Computed values

[HSE06] SiN1.333 glass, Cu_Si defect, mean over sites (remark: this method failed its lab check in oxides; a learned potential made the glass): transition level above valence band (0/-1) = 1.15 eV, transition level below conduction band (0/-1) = 3.06 eV, transition level above valence band (-1/-2) = 1.46 eV, transition level below conduction band (-1/-2) = 2.75 eV, transition level above valence band (-2/-3) = 3.01 eV, transition level below conduction band (-2/-3) = 1.19 eV
[HSE06] cubic Ag7P [Fm-3m, #225] (remark: doubtful): density of states within about 0.2 eV of the Fermi level = 0.201 states/eV per atom
[r2SCAN] MgSnP2 [I-42d], (001) surface, ending in half a plane of P over MgSn: filled surface states above valence top = 0.62 eV, empty surface states below conduction bottom = 0.62 eV, tensile surface stress averaged over directions = 1.0 N/m
[a dielectric-dependent hybrid+SOC] β-Ga2O3/β-(AlxIn1−x)2O3 (x = 0.75) interface on β-Ga2O3(010): electron barrier from the first layer into the second = 0.812 eV, calculated first layer's gap = 5.041 eV, calculated second layer's gap = 6.079 eV
[r2SCAN] orthorhombic Pd2B [Pnnm, #58]: highest mode slope = 4.5 cm-1/GPa, highest mode Gruneisen parameter = 1.44, least Gruneisen parameter of modes from 50 cm-1 = 1.1, bulk modulus = 184 GPa
[r2SCAN] cubic tantalum [Im-3m, #229]: absorption of a small sphere in water (400 to 700 nm) = 19 μm²/μm³, absorption of a small sphere in water (700 to 1350 nm) = 3.6 μm²/μm³
[r2SCAN+SOC] tetragonal Ag2MgSnS4 [I-4, #82] (remark: The undoped crystal's own electrons and holes change the coefficient by 10 μV/K or more up to 10¹⁸ per cm³ at 900 K, and the second set's often at heavier doping and lower temperature too. Those values hang on the gap, and on giving electrons and holes the same relaxation time. r2SCAN usually makes a gap too narrow. HSE06 gives these bands a gap of 1.94 eV): undoped carriers of each sign (900 K) = 2.9e+16 per cm³
[r2SCAN] SrPdV2O8 [P-3m1] (remark: has imaginary modes; without LO-TO splitting): highest zone-center phonon = 964 cm-1
[r2SCAN] monoclinic InGa3N4 [Cm, #8]: refractive indices for light polarised (along b) = 2.436, refractive indices for light polarised (at θ = 38° from z and φ = 180° from x) = 2.443, refractive indices for light polarised (at θ = 52° from z and φ = 0° from x) = 2.484
[r2SCAN] orthorhombic InAl3N4 [Pmn21, #31], v_N[0] defect, N-rich: formation energy = 4.79 eV
[r2SCAN] epsilon-zinc hydroxide: electron density of states mass = 0.43 m_e, effective density of conduction states at 300 K = 7.1e+18 per cm³, distance to the next conduction band = 2.84 eV, hole mass = 5.4 m_e, hole density of states mass = 5.0 m_e, effective density of valence states at 300 K = 2.8e+20 per cm³
[r2SCAN+rVV10] In2SnSe4 [C2/m], (20-1) surface, ending in Se over In, Se and Sn: surface energy = 0.36 J/m2